Simulation summary

Calculations on WTa5Al2 (space group P-4m2) with EAM (force field) yield a volume of the unit cell of 146.0 Å³ and a number of atoms in the cell of 8.
Calculations on SrZn2P2 (space group P-3m1) with PET-OMat-S (machine-learned potential) yield a unit-cell volume of 104.7 Å³, a number of formula units Z of 1 and a volume per atom of 20.93 Å³.
Calculations on Ca2GaNbO6 (space group I4/m) with GGA-PBEsol yield a volume of the conventional unit cell (Z = 2) of 229.1 Å³ and a volume per atom of 11.45 Å³.
Calculations on C2ZnN2Se2 (space group P2_1/c) with HSE06+D3(BJ) yield a unit-cell volume of 263.4 Å³ and a number of atoms in the cell of 14.
With PET-MAD-S 1.6 (machine-learned potential), we obtain for K2SnCl6 (space group Fm-3m) a conventional cell volume of 1001 Å³ and a number of formula units Z of 4.
Calculations on Cu2PtAl3 (space group Cmmm) with PET-OMat-S (machine-learned potential) yield a unit-cell volume (Z = 2) of 166.9 Å³.
With PBE+U, we obtain for CsMn4O5F (space group P-4m2) a volume of the unit cell (11 atoms) of 148.5 Å³ and a volume per atom of 13.50 Å³.
With r2SCAN+D3(BJ)-ATM, we obtain for ordered Sn0.5Ge0.5O2 (space group I4_1md) a unit cell volume of 256.0 Å³, a number of atoms in the cell of 24 and a volume per atom of 10.67 Å³.
With r²SCAN, we obtain for Pd (space group Fm-3m) a unit-cell volume (4 atoms) of 60.26 Å³ and a volume per atom of 15.07 Å³.
Calculations on InSbS2Se (space group P21/m) with sX-LDA yield a volume of the unit cell (10 atoms) of 258.4 Å³.
With r²SCAN, we obtain for Nd3Sc2Ga3O12 garnet a cell volume (Z = 8) of 2062 Å³.
With r2SCAN+rVV10, we obtain for SrHfNiAs2 (space group I-4m2) a cell volume V of 213.4 Å³ and a number of atoms in the cell of 10.
Calculations on C2H6Zn (space group P2_1/c) with rVV10 yield a unit cell volume of 345.2 Å³ and a number of atoms in the cell of 36.
Calculations on Ag2Mg3F8 (space group C2/m) with r²SCAN yield a unit cell volume of 349.4 Å³, a number of formula units Z of 2 and a volume per atom of 13.44 Å³.
With r2SCAN+D3, we obtain for CsSb (space group P212121) a volume of the unit cell (Z = 8) of 747.2 Å³.
Calculations on Rb3La2Ta3O12 (space group R3m) with r²SCAN yield a unit-cell volume (hexagonal axes) of 901.2 Å³ and a number of formula units Z of 3.
With r2SCAN+U, we obtain for Li3Mn3Ti2O10 (space group P-1) a unit cell volume (18 atoms) of 185.6 Å³.
Calculations on CdHg3S3Te (space group R3m) with Stillinger-Weber (force field) yield a unit cell volume (hexagonal axes) of 648.5 Å³ and a number of formula units Z of 3.
Calculations on 1T-ZrTe2 with r2SCAN+D4 yield a conventional cell volume (Z = 1) of 94.62 Å³.
With PET-MAD-S 1.6 (machine-learned potential), we obtain for PdSn (space group P6_3/mmc) a volume of the unit cell of 80.86 Å³ and a number of formula units Z of 2.
With r²SCAN, we obtain for Ag2Mg2SiO5 (space group Ibam) a unit-cell volume (Z = 8) of 1048 Å³.
With r2SCAN+rVV10, we obtain for Bi3Se2 (space group R-3m) a cell volume V (hexagonal axes, 15 atoms) of 449.8 Å³.
With r²SCAN, we obtain for GdPd2Ga (space group Pnma) a volume of the conventional unit cell (16 atoms) of 295.7 Å³ and a volume per atom of 18.48 Å³.
With PET-MAD-S 1.6 (machine-learned potential), we obtain for Sr4Zn3Si (space group Pmm2) a unit-cell volume (Z = 1) of 244.4 Å³.